Computed values

Li on Cu's site in LiCuO (I4/mmm) (in the growth that favours it most) was studied in r2SCAN with HSE06 band edges, where its formation energy (charge 0, Fermi level at VBM) equals 0.36 eV.
Within r²SCAN, the (111) surface of MgTiCo4 (F-43m) (ending in half a plane of Mg over 3 Co and, on the other side, ending in half a plane of Mg over Co) is found to have an average surface energy of the two slab faces of 2.17 J m⁻² and a mean tensile surface stress τ (in-plane average) of 2.1 N/m.
tetragonal barium thioaluminate (I422, tetragonal) (T/K = 600) was studied in r2SCAN+rVV10, where its heat-carrier mean free path (median) equals 6.8 nm, its thermal-conductivity-weighted median phonon group velocity equals 2.7 km s⁻¹ and its median phonon scattering time for heat-carrying modes equals 2.8 ps.
Within HSE06+SOC, hole transport in orthorhombic CsAuTe (Pmma, orthorhombic) is found to have a max. power factor/τ (Seebeck magnitude ≥ 100 μV/K, T = 300 K) of 4.5 ×10¹⁰ W/(m K² s).